First-principles data

* iridium copper boride IrCuB [Fdd2]: r²SCAN Ir 5d projected DOS at the Fermi level (states/eV per Ir atom) 0.21, Cu 3d projected DOS at the Fermi level (states/eV per Cu atom) 0.053, B 2p projected DOS at the Fermi level (states/eV per B atom) 0.11
* K2PuPd3H12 [R-3m]: r²SCAN Pu 6d projected DOS at the Fermi level (states/eV per Pu atom) 0.61, Pu 5f projected DOS at the Fermi level (states/eV per Pu atom) 0.91, Pd 4d projected DOS at the Fermi level (states/eV per Pd atom) 0.28, H 1s projected DOS at the Fermi level (states/eV per H atom) 0.063
* BaAg6In4 [P-6]: r²SCAN Ba 5d projected DOS at the Fermi level (states/eV per Ba atom) 0.91, Ag 4d projected DOS at the Fermi level (states/eV per Ag atom) 0.062, In 5s projected DOS at the Fermi level (states/eV per In atom) 0.094, In 5p projected DOS at the Fermi level (states/eV per In atom) 0.65
* Hf2Rh2In [P4/mbm]: r²SCAN Hf 5d projected DOS at the Fermi level (states/eV per Hf atom) 0.64, Rh 4d projected DOS at the Fermi level (states/eV per Rh atom) 0.34, In 5s projected DOS at the Fermi level (states/eV per In atom) 0.040, In 5p projected DOS at the Fermi level (states/eV per In atom) 0.44
* manganese nickel phosphide Mn3Ni20P6 [Fm-3m]: r²SCAN Mn 3d projected DOS at the Fermi level (states/eV per Mn atom) 0.12, Ni 3d projected DOS at the Fermi level (states/eV per Ni atom) 0.23, P 3p projected DOS at the Fermi level (states/eV per P atom) 0.098
* AuSnBi2 intermetallic [P4/nmm]: r2SCAN+rVV10 Au 5d projected DOS at the Fermi level (states/eV per Au atom) 0.090, Sn 5s projected DOS at the Fermi level (states/eV per Sn atom) 0.074, Sn 5p projected DOS at the Fermi level (states/eV per Sn atom) 0.51, Bi 6s projected DOS at the Fermi level (states/eV per Bi atom) 0.021, Bi 6p projected DOS at the Fermi level (states/eV per Bi atom) 0.48
* TiHfCAs [P-6m2]: r²SCAN Hf 5d projected DOS at the Fermi level (states/eV per Hf atom) 0.75, Ti 3d projected DOS at the Fermi level (states/eV per Ti atom) 1.18, C 2p projected DOS at the Fermi level (states/eV per C atom) 0.12, As 4s projected DOS at the Fermi level (states/eV per As atom) 0.012, As 4p projected DOS at the Fermi level (states/eV per As atom) 0.37
* UTc2Cu [P4/mmm]: r²SCAN U 6d projected DOS at the Fermi level (states/eV per U atom) 0.37, U 5f projected DOS at the Fermi level (states/eV per U atom) 0.99, Tc 4d projected DOS at the Fermi level (states/eV per Tc atom) 0.63, Cu 3d projected DOS at the Fermi level (states/eV per Cu atom) 0.17
* Ca5Ga2 intermetallic [Ibam]: r²SCAN Ca 3d projected DOS at the Fermi level (states/eV per Ca atom) 0.12, Ga 4s projected DOS at the Fermi level (states/eV per Ga atom) 0.001, Ga 4p projected DOS at the Fermi level (states/eV per Ga atom) 0.38
* Pd3RhTe8 [C2/m]: r2SCAN+rVV10 Pd 4d projected DOS at the Fermi level (states/eV per Pd atom) 0.23, Rh 4d projected DOS at the Fermi level (states/eV per Rh atom) 0.23, Te 5s projected DOS at the Fermi level (states/eV per Te atom) 0.024, Te 5p projected DOS at the Fermi level (states/eV per Te atom) 0.33
* silver orthoborate [R32]: r²SCAN Ag 4d projected DOS at the Fermi level (states/eV per Ag atom) 0.11, B 2p projected DOS at the Fermi level (states/eV per B atom) 0.003, O 2p projected DOS at the Fermi level (states/eV per O atom) 0.18
* Zr4Pd3Pt intermetallic [Pm]: r²SCAN Zr 4d projected DOS at the Fermi level (states/eV per Zr atom) 0.98, Pd 4d projected DOS at the Fermi level (states/eV per Pd atom) 0.14, Pt 5d projected DOS at the Fermi level (states/eV per Pt atom) 0.12
* Ti4Mn3Ru intermetallic [P4/mmm]: r²SCAN Ti 3d projected DOS at the Fermi level (states/eV per Ti atom) 0.49, Mn 3d projected DOS at the Fermi level (states/eV per Mn atom) 0.77, Ru 4d projected DOS at the Fermi level (states/eV per Ru atom) 0.18
* ZrVW intermetallic [Imma]: r²SCAN Zr 4d projected DOS at the Fermi level (states/eV per Zr atom) 0.98, V 3d projected DOS at the Fermi level (states/eV per V atom) 1.45, W 5d projected DOS at the Fermi level (states/eV per W atom) 0.43
* Ca6Ag2S [P21/c]: r²SCAN Ca 3d projected DOS at the Fermi level (states/eV per Ca atom) 0.60, Ag 4d projected DOS at the Fermi level (states/eV per Ag atom) 0.024, S 3p projected DOS at the Fermi level (states/eV per S atom) 0.065
* SrPt2Zn intermetallic [R-3m]: r²SCAN Sr 4d projected DOS at the Fermi level (states/eV per Sr atom) 0.33, Pt 5d projected DOS at the Fermi level (states/eV per Pt atom) 0.22, Zn 3d projected DOS at the Fermi level (states/eV per Zn atom) 0.010
* Ca4Al3Sn [Pmm2]: r²SCAN Ca 3d projected DOS at the Fermi level (states/eV per Ca atom) 0.38, Al 3p projected DOS at the Fermi level (states/eV per Al atom) 0.68, Sn 5s projected DOS at the Fermi level (states/eV per Sn atom) 0.015, Sn 5p projected DOS at the Fermi level (states/eV per Sn atom) 0.22
* yttrium titanium zinc nitride Y2Ti4Zn3N3 [C2/c]: r²SCAN Y 4d projected DOS at the Fermi level (states/eV per Y atom) 0.46, Ti 3d projected DOS at the Fermi level (states/eV per Ti atom) 0.68, Zn 3d projected DOS at the Fermi level (states/eV per Zn atom) 0.012, N 2p projected DOS at the Fermi level (states/eV per N atom) 0.067
* MnSn3 intermetallic [P-1]: r²SCAN Mn 3d projected DOS at the Fermi level (states/eV per Mn atom) 0.55, Sn 5s projected DOS at the Fermi level (states/eV per Sn atom) 0.070, Sn 5p projected DOS at the Fermi level (states/eV per Sn atom) 0.35
* Hf2PdGa intermetallic [Amm2]: r²SCAN Hf 5d projected DOS at the Fermi level (states/eV per Hf atom) 1.13, Pd 4d projected DOS at the Fermi level (states/eV per Pd atom) 0.32, Ga 4s projected DOS at the Fermi level (states/eV per Ga atom) 0.021, Ga 4p projected DOS at the Fermi level (states/eV per Ga atom) 0.26
* Nb5VMo4 intermetallic [P4/mmm]: r²SCAN Nb 4d projected DOS at the Fermi level (states/eV per Nb atom) 0.56, V 3d projected DOS at the Fermi level (states/eV per V atom) 1.19, Mo 4d projected DOS at the Fermi level (states/eV per Mo atom) 0.60
* PtGeSi [P21/c]: r²SCAN Pt 5d projected DOS at the Fermi level (states/eV per Pt atom) 0.11, Ge 4s projected DOS at the Fermi level (states/eV per Ge atom) 0.034, Ge 4p projected DOS at the Fermi level (states/eV per Ge atom) 0.47, Si 3p projected DOS at the Fermi level (states/eV per Si atom) 0.41
* WNi5Pt6 [Immm]: r²SCAN W 5d projected DOS at the Fermi level (states/eV per W atom) 0.37, Ni 3d projected DOS at the Fermi level (states/eV per Ni atom) 0.87, Pt 5d projected DOS at the Fermi level (states/eV per Pt atom) 0.44
* TiCuRbTe2Se [P2_1/m]: r2SCAN+rVV10 Cu 3d projected DOS at the Fermi level (states/eV per Cu atom) 0.057, Ti 3d projected DOS at the Fermi level (states/eV per Ti atom) 0.51, Te 5s projected DOS at the Fermi level (states/eV per Te atom) 0.003, Te 5p projected DOS at the Fermi level (states/eV per Te atom) 0.092, Se 4p projected DOS at the Fermi level (states/eV per Se atom) 0.070